* PrNiGa (Pnma): r2SCAN highest phonon energy ħω_max 26 meV
* SrCaNi2In4 (Amm2): r2SCAN highest phonon energy ħω_max 24 meV
* TiTaC2 (P4/mmm): PBEsol+SOC highest phonon energy ħω_max 98 meV
* β-Sn (I41/amd): r2SCAN highest phonon energy ħω_max 17 meV
* Sr2Au3ZnGe4 (P-4m2): r2SCAN highest phonon energy ħω_max 26 meV
* Ca2MgPt2 (Immm): r2SCAN highest phonon energy ħω_max 40 meV
* CdSnP2 chalcopyrite, mobile electrons: PBEsol on HSE06 bands highest phonon energy ħω_max 44 meV
* anatase TiO2 (I41/amd), mobile electrons: PBEsol on HSE06 bands (remark: The power factor isn't converged with the carriers' mesh of wavevectors) highest phonon energy ħω_max 112 meV
* SrMg (Pm-3m): r2SCAN highest phonon energy ħω_max 21 meV
* Pd2In3 (P-3m1): r2SCAN highest phonon energy ħω_max 24 meV
* WRu3 (P-6m2): PBEsol+SOC highest phonon energy ħω_max 31 meV
* La3S4 (I-43d): r2SCAN highest phonon energy ħω_max 34 meV
* ZrAs2 (Pnma): r2SCAN highest phonon energy ħω_max 33 meV
* ZrAl4C4 (P-3m1): r2SCAN highest phonon energy ħω_max 110 meV
* BaPdIn6 (P4/mmm): r2SCAN highest phonon energy ħω_max 23 meV
* rock-salt YP (Fm-3m): r2SCAN highest phonon energy ħω_max 41 meV
* Li2IrIn (F-43m): r2SCAN highest phonon energy ħω_max 51 meV